r²SCAN predicts that CaAlGe2 [P-3m1] has a unit cell volume (8 atoms) of 176.0 Å³. r²SCAN predicts that InGa3Al4N2P6 [Cm] has a unit cell volume of 600.2 Å³ and a number of atoms in the cell of 32. r2SCAN+rVV10 gives TlCuMn2Te4 [Imm2] a unit cell volume of 838.1 Å³ and a number of atoms in the cell of 32. r2SCAN+rVV10 predicts that CaMg2Mn6P6 [P-3m1] has a unit cell volume (Z = 1) of 270.5 Å³. rev-vdW-DF2 predicts that WMo3Se4Te4 [Pm] has a unit cell volume of 275.9 Å³, a number of formula units Z of 1 and a volume per atom of 22.99 Å³. GGA-PBE predicts that ordered W0.5Mo0.5C [Imm2] has a unit cell volume of 83.55 Å³, a number of atoms in the cell of 8 and a volume per atom of 10.44 Å³. GGA-PBEsol predicts that HfGeO4 [I41/amd] has a unit cell volume (Z = 4) of 278.2 Å³. r²SCAN predicts that Ag2SbS3 [Imm2] has a unit cell volume (Z = 2) of 289.7 Å³.